Task: estimate the DFT (PBEsol) result for CuZn₂Ge (space group Pmm2, orthorhombic).
Answer: unit cell volume (Z = 1) 57.62 Å³

Task: estimate the DFT (r2SCAN) result for Rb₄MgW₂O₆F₆ (space group R-3m, rhombohedral).
Answer: unit cell volume (hexagonal axes) 860.1 Å³ and number of formula units Z 3